Simulation summary

Within r²SCAN, Sc2Ni5GaB2 [P4/mbm] is found to have a volume of the unit cell of 230.2 Å³ and a number of formula units Z of 2.

Within PBEsol, gamma-Sr2GeSe4 is found to have a volume of the unit cell of 789.1 Å³, a number of atoms in the cell of 28 and a volume per atom of 28.18 Å³.

Within r²SCAN, Sr4Ni2O7 [C2/m] is found to have a volume of the unit cell of 355.4 Å³ and a number of atoms in the cell of 26.

Within MACE-MPA-0 (machine-learned potential), Mn7Ni [Pmmm] is found to have a volume of the unit cell (8 atoms) of 90.85 Å³.

Within PBE, SrTiO3 [Imma] is found to have a volume of the unit cell (Z = 4) of 244.5 Å³.

LiMgLa2Ru2Si4 [C222] was studied in PET-OMat-S (machine-learned potential), where its volume of the unit cell equals 369.7 Å³ and its number of atoms in the cell equals 20.

Within r2SCAN+U, CrVO3 [P2_1/c] is found to have a volume of the unit cell of 198.6 Å³ and a number of formula units Z of 4.

Ti3NiAl5 [Imma] was studied in r²SCAN, where its volume of the unit cell equals 545.0 Å³ and its number of atoms in the cell equals 36.

NaLiSnWN4 [I-4] was studied in r2SCAN+rVV10, where its volume of the unit cell (16 atoms) equals 220.5 Å³.

SrYIn [Pnma] was studied in r²SCAN, where its volume of the unit cell equals 412.3 Å³ and its number of atoms in the cell equals 12.

LiAl3O2N2 [P-3m1] was studied in r²SCAN, where its volume of the unit cell equals 76.72 Å³, its number of formula units Z equals 1 and its volume per atom equals 9.590 Å³.

VH2BO5 [P-1] was studied in r²SCAN, where its volume of the unit cell equals 207.9 Å³, its number of formula units Z equals 2 and its volume per atom equals 11.55 Å³.

SiSSe [P3m1] was studied in LDA, where its volume of the unit cell equals 57.04 Å³, its number of formula units Z equals 1 and its volume per atom equals 19.01 Å³.

A15 V3Sn [Pm-3n] was studied in vdW-DF-cx, where its volume of the unit cell (Z = 2) equals 118.0 Å³.

ZnPt2Te2 [R-3m] was studied in r2SCAN+D4, where its volume of the unit cell (hexagonal axes, Z = 3) equals 315.8 Å³.

Cr4Ge2O9 [C2] was studied in r2SCAN+U, where its volume of the unit cell (Z = 2) equals 323.4 Å³.